Al₅Si (No. 123) / anisotropic Eliashberg theory in PBEsol / critical temperature within the anisotropic Migdal–Eliashberg formalism: 9.4 K